Simulation summary

HSE06 run on polar orthorhombic zirconia finished: total spin moment per formula unit = 0.00 μB